Computed values

When Sr3Mg2Sb4 in C2/m is calculated with r²SCAN+rVV10, the ρλ is 170.7 10⁻¹⁶ Ω m², the ρλ figure of merit along the optimum axis is 103.0 10⁻¹⁶ Ω m², the ρ_0λ along the worst transport axis is 895.8 10⁻¹⁶ Ω m² and the majority-minus-minority spin polarisation of the current is 0.00 %.